Simulation summary

We ran r2SCAN's bands and phonons, by Fröhlich's formula on KBO2 [R-3c] and found that its Fröhlich α (electron or hole, whichever is larger) with r2SCAN phonons is 7.3.